Simulation summary

When ε1-Cu3Ge (uniaxially strained by -2% along [100]) is calculated with DFT-PBEsol, the density of states within about 0.2 eV of the Fermi level is 0.276 states/eV per atom, the energy relative to the unstrained cell is 2.458 meV/atom and the uniaxial stress, positive in tension is -3.025 GPa.

We ran r²SCAN+rVV10 on Ba2PtSe [P4/mmm] and found that its gap slope with pressure is -66.7 meV/GPa, its computed gap slope with log volume is 2.74 eV, its computed least direct gap slope with log volume is 2.74 eV and its hydrostatic bulk modulus is 41.1 GPa.

We ran DFT-HSE06 on a neutral H interstitial in MgHgSe2 [P21/m] (32-atom cell, from the pure elements) (remark: doubtful: it includes the strain energy of another functional's geometry) and found that its formation energy is 1.71 eV.

We ran r²SCAN+rVV10 on CuAlTe2(001) with a LaSeF(10-10) overlayer and found that its work of separation is 0.31 J/m², its shortest distance across is 3.20 Å and its interface dipole is 0.01 eV.

We ran r²SCAN+rVV10 on Ba2ThUS6 [P2_1/c, monoclinic] and found that its net magnetic moment is 0.20 μB/atom.

When Mg2Ta2O7 [C2/m, monoclinic] is calculated with HSE06+BSE, the median energy of the optical transitions is 8.984 eV.

When Mg2Pt5Si [Pbam, orthorhombic] is calculated with DFT-r2SCAN, the states at the Fermi level per eV per atom of its element (Pt 5d) is 0.10 and the states at the Fermi level per eV per atom of its element (Si 3p) is 0.15.

When Ga2Bi2SeS [P2/m, monoclinic] (superlattice with a 2 + 2 repeat) is calculated with MS0, the computed band gap is 0.34 eV.

We ran r²SCAN+rVV10 on Y3U2O10 [C2/m, monoclinic] (remark: the magnetic order is undecided) and found that its largest atomic moment is 0.49 μB, its magnetisation is 0.06 T and its lead of parallel spins over the best other order is 0.0 meV per magnetic atom.

We ran r²SCAN+rVV10 on CdTe(111)B with a Pt(111) overlayer, lattice match 3 and found that its shortest distance across is 2.63 Å and its interface dipole is 0.843 eV.

When PtCrO4 [I4_1md, tetragonal] is calculated with DFT-r2SCAN, the Curie temperature is 316 K, the mean field temperature is 431 K, the Curie Weiss temperature is 431 K and the magnon bandwidth is 185 meV.

We ran HSE06 + spin-orbit coupling on Zn2TeSe [P-4m2] and found that its undoped Seebeck coefficient (900 K) is -571 μV/K.

We ran HSE06+D3(BJ) on the neutral bismuth self-interstitial in Bi2SbSe3 [P-3m1, trigonal] (36-site supercell, all Δμ = 0 relative to the elemental phases) (remark: doubtful: it includes the strain energy of another functional's geometry) and found that its formation energy is 1.49 eV.

When interstitial Sc in orthorhombic LaScO3 [Pnma] (in the growth that favours it most) is calculated with r²SCAN with HSE06 band edges, the formation energy with Fermi level at valence band top (charge +3) is -8.02 eV, the formation energy with Fermi level at valence band top (charge +2) is -3.75 eV, the formation energy with Fermi level at valence band top (charge 0) is 5.90 eV and the formation energy with Fermi level at valence band top (charge -1) is 11.43 eV.

We ran DFT-r2SCAN on Ca3Au2Zn [P4/mmm, tetragonal] and found that its absorption of a small sphere in water (400 to 700 nm) is 41 μm²/μm³ and its absorption of a small sphere in water (700 to 1350 nm) is 3.7 μm²/μm³.

When SrGeS2 [R-3m, rhombohedral] is calculated with DFT-PBEsol, the elastic constant C33 is 99.74 GPa, the elastic constant C44 is 52.91 GPa, the Poisson's ratio (Hill average) is 0.252, the longitudinal speed of sound in a polycrystal is 5.234 km/s, the transverse speed of sound in a polycrystal is 3.016 km/s and the elastic Debye temperature is 350.0 K.

We ran r²SCAN + spin-orbit coupling on CaMg7Si8O24 [P1, triclinic] and found that its r2SCAN gap with the coupling is 5.65 eV.

We ran r²SCAN+rVV10 on BaSrS2 [P63/mmc] and found that its hole mass (in the ab plane) is 1.4 m_e and its hole mass (along c) is 0.32 m_e.

We ran r²SCAN+U on CoGaRhO4 [P4_122, tetragonal] and found that its elastic constant (C11) is 305 GPa, its elastic constant (C12) is 129 GPa, its elastic constant (C13) is 162 GPa, its elastic constant (C33) is 267 GPa, its elastic constant (C44) is 87.9 GPa and its elastic constant (C66) is 53.8 GPa.

We ran r²SCAN+rVV10 and r²SCAN on ordered Mg0.5Cd0.5Te [R3m, rhombohedral] and found that its mean longitudinal polar phonon is 25 meV.

When Nb2Ni9Al [P4/mmm, tetragonal] is calculated with DFT-r2SCAN, the electrons per atom (filled shells, Nb 4d) is 4.4, the band centre from the Fermi level (filled shells, Nb 4d) is -4.01 eV, the electrons per atom (filled shells, Ni 3d) is 8.8, the band centre from the Fermi level (filled shells, Ni 3d) is -2.69 eV, the electrons per atom (filled shells, Al 3p) is 2.6 and the band centre from the Fermi level (filled shells, Al 3p) is -4.52 eV.

We ran DFT-r2SCAN on K3PaV2O8 [C2/m, monoclinic] and found that its nearest neighbours (V–O) is 1.65 Å, its nearest neighbours (Pa–O) is 2.14 Å and its nearest neighbours (K–O) is 2.56 Å.

We ran r²SCAN+rVV10 on amorphous Nb51W22Ti20Si7 oxide (remark: a learned potential made the glass) and found that its harmonic heat capacity (500 K) is 0.540 J/(g K) and its harmonic heat capacity (600 K) is 0.562 J/(g K).

When LaInO (100) [P4/nmm, tetragonal] (film thickness 6.1 Å) is calculated with DFT-r2SCAN, the work function is 2.81 eV.

We ran DFT-HSE06 on KB21H18 [C2, monoclinic] and found that its electronic permittivity is 2.93, its refractive index is 1.71, its birefringence is 0.138, its reflectance below the gap is 0.069 and its electronic polarisability is 35.3 Å³ per formula unit.

We ran DFT-r2SCAN on SrZn(SeO4)2 [R-3, rhombohedral] and found that its mean electron effective mass is 0.48 m_e.

When non-crystalline ZnO-SiO2-WO3 (14 mol% SiO2 and 12 mol% WO3, balance ZnO) is calculated with r²SCAN+rVV10 (remark: a learned potential made the glass; this method failed its lab check; its conductivities tend to be low), the Allen-Feldman thermal conductivity at 300 K is 0.660 W/(m K) and the thermal diffusivity at 300 K is 0.259 mm²/s.

When Fe3Ru [Pmmn, orthorhombic] is calculated with DFT-r2SCAN, the states at the Fermi level is 0.96 per eV per atom.

We ran DFT-r2SCAN on Ba3In2MoO9 [Immm, orthorhombic] and found that its mean on site force constant (Ba) is 91 N/m, its mean on site force constant (In) is 288 N/m, its mean on site force constant (Mo) is 533 N/m and its mean on site force constant (O) is 166 N/m.

When BaO2(001) with a Cr2AlC(0001) overlayer is calculated with r²SCAN+rVV10 (remark: this method failed a lab check: work of separation), the work of separation is 4.63 J/m².

When Sc4CuZn [P4/mmm, tetragonal] is calculated with DFT-r2SCAN, the permittivity at 633 nm (ε1) is -0.21 and the permittivity at 633 nm (ε2) is 14.

We ran HSE06 + spin-orbit coupling on electrons in the conduction band of GaAlO3 [R32, rhombohedral] and found that its Seebeck coefficient at 300 K (doping 1e+18 per cm³) is -353 μV/K, its Seebeck coefficient at 300 K (doping 1e+19 per cm³) is -168 μV/K and its Seebeck coefficient at 300 K (doping 1e+20 per cm³) is -48 μV/K.